At the DFT-PBEsol level, HfFeIrAl [F-43m] shows a unit cell volume of 229.0 Å³, a number of formula units Z of 4 and a volume per atom of 14.32 Å³.